DFT results

Crystal	Symmetry	Theory	Colour CIELAB (L*)	Colour CIELAB (a*)	Colour CIELAB (b*)	Colour CIELAB (C*)
CuMo<sub>3</sub>Ti<sub>4</sub>	Pmmm	r2SCAN	81	-1	3	3
PtCr<sub>3</sub>V<sub>4</sub>	P4/mmm	r2SCAN	80	0.00	-3	3